{"formula": "SrCuAtO6", "sg": "P312, no. 149", "xc": "r²SCAN+U", "Cu 3d orbital occupancy per atom": 8.9, "band center ε_3d − E_VBM of occupied Cu states [eV]": -4.42, "At 6p orbital occupancy per atom": 1.5, "band center ε_6p − E_VBM of occupied At states [eV]": -5.21, "O 2p orbital occupancy per atom": 5.0, "band center ε_2p − E_VBM of occupied O states [eV]": -2.02}
{"formula": "calcium silver germanide Ca2AgGe2", "sg": "C2/m, no. 12", "xc": "r2SCAN", "Ag 4d orbital occupancy per atom": 9.8, "Ag 4d-band center vs. E_F (occupied states) [eV]": -5.18, "Ge 4s orbital occupancy per atom": 1.6, "Ge 4s-band center vs. E_F (occupied states) [eV]": -8.34, "Ge 4p orbital occupancy per atom": 3.7, "Ge 4p-band center vs. E_F (occupied states) [eV]": -2.17}
{"formula": "NaAc2InS5", "sg": "Cmc21", "xc": "r2SCAN", "S 3p orbital occupancy per atom": 4.7, "band center ε_3p − E_VBM of occupied S states [eV]": -1.79}
{"formula": "Y-Co-Ir compound Y2CoIr3", "sg": "R-3m, no. 166", "xc": "r2SCAN", "Y 4d orbital occupancy per atom": 2.2, "Y 4d-band center vs. E_F (occupied states) [eV]": -2.90, "Co 3d orbital occupancy per atom": 7.6, "Co 3d-band center vs. E_F (occupied states) [eV]": -2.63, "Ir 5d orbital occupancy per atom": 8.0, "Ir 5d-band center vs. E_F (occupied states) [eV]": -3.01}